Computed values

r2SCAN+rVV10 gives intermetallic Ag6Cu in R-3 a density of states within about 0.2 eV of the Fermi level of 0.252 states/eV per atom.